Computed values

* Be2Al6O11 (C2/c): r2SCAN meta-GGA conventional cell volume 627.8 Å³, number of formula units Z 4
* triclinic Co$_{2}$F$_{5}$ (P-1, triclinic): r²SCAN+U unit cell volume 161.6 Å³, number of formula units Z 2
* tetragonal GaBi$_{2}$LaBr$_{3}$ (P4/mmm, tetragonal): DFT (PBE) unit cell volume 247.0 Å³, number of formula units Z 1
* orthorhombic palladium ditelluride (Cmc2$_{1}$, orthorhombic): r²SCAN+rVV10 cell volume V (Z = 4) 307.3 Å³